According to DFT-r2SCAN, Mn₂LiSbO₆ in R3, no. 146 has a cell volume V (hexagonal axes) of 318.6 Å³ and a number of formula units Z of 3.
According to revTPSS, MgO in Fm-3m, no. 225 has a conventional cell volume (8 atoms) of 75.54 Å³.